crystal & symmetry & case & theory & remark & result \\
\hline
cubic bismuth silicon oxide & I23, no. 197 & vacant Si site (Va$_{Si}$), growth conditions most conducive to defect formation & r2SCAN with HSE06 band edges & further charges may be stable & E$_{form}$ (E$_{F}$ at midgap) 1.58 eV \\
monoclinic Pd$_{2}$Au$_{8}$Al & C2/m, no. 12 & (100) face, 20.7 Å thick layer & HSEsol & - & work function Φ 4.94 eV \\
Co2V2O7 & C2/m & - & r2SCAN+U & - & computed minimum direct band gap 1.83 eV \\
monoclinic Li$_{5}$AgS$_{4}$ & C2/m, no. 12 & - & HSE06+BSE & - & binding energy of the first direct exciton 0.441 eV \\
monoclinic Hg$_{2}$MgZn$_{3}$S$_{6}$ & Cm, no. 8 & - & LDA & - & hole eff. mass (directional harmonic avg.) 0.269 m_e \\
orthorhombic U$_{2}$Os$_{2}$Zn & Immm, no. 71 & - & r2SCAN & - & 6d-projected local density of states at the Fermi level per eV per uranium atom 0.45; 5f-projected local density of states at the Fermi level per eV per uranium atom 2.38; 5d-projected local density of states at the Fermi level per eV per osmium atom 0.27; 3d-projected local density of states at the Fermi level per eV per zinc atom 0.021 \\
tetragonal CaLa$_{2}$SnN & P4/mmm, no. 123 & - & r2SCAN+rVV10 & - & optical reflectivity R at 450 nm 43 %; optical reflectivity R at 550 nm 38 %; optical reflectivity R at 633 nm 37 %; optical reflectivity R at 650 nm 36 % \\
orthorhombic Sc$_{6}$PdTe$_{2}$ & Pnma, no. 62 & - & r2SCAN & - & shear modulus 39 GPa; Young modulus 100 GPa \\
Cs2CoBr4 & P21/m & - & r2SCAN+U+rVV10 & - & electron density-of-states effective mass 14 m_e; effective DOS N$_{c}$ (T = 300 K) 1.3e+21 cm^-3; gap to the next-higher conduction band in the same spin channel 0.00 eV; valence-band hole effective mass 5.9 m_e; hole DOS mass m$_{dh}$ 7.0 m_e; effective density of states in the valence band at 300 K 4.6e+20 cm^-3 \\
Tl2CaThTe4 & P2/m & - & HSE06 & - & computed minimum direct band gap 1.16 eV; computed energy gap including spin-orbit interaction 0.98 eV; computed direct band gap with SOC 1.07 eV \\
monoclinic CsY$_{5}$Te$_{8}$ & C2/m, no. 12 & - & r2SCAN+rVV10 & - & electric field gradient V$_{zz}$ at Cs 5.85 ×10²¹ V/m²; EFG asymmetry parameter η at the Cs site 0.64; magnitude of e²qQ/h at the Cs site 0.485 MHz; highest nuclear quadrupole resonance frequency of cesium 0.099 MHz \\
tetragonal La$_{2}$Ir$_{3}$PtAl$_{4}$ & P$\bar{4}$m2, no. 115 & - & r2SCAN & - & electric field gradient V$_{zz}$ at La 3.49 ×10²¹ V/m²; EFG asymmetry parameter η at the La site 0.15; magnitude of e²qQ/h at the La site 17.4 MHz; highest nuclear quadrupole resonance frequency of lanthanum 3.72 MHz \\